DFT results

MACE-MPA-0 (machine-learned potential) gives the C4Hf2MoNb(11-20) surface in #160 (thickness t = 6.4 Å) a γ_surf of 2.7 J/m^2.
DFT (r2SCAN) gives the GeHf2Mn3(0001) surface in #194 a γ_surf of 2.4 J/m^2.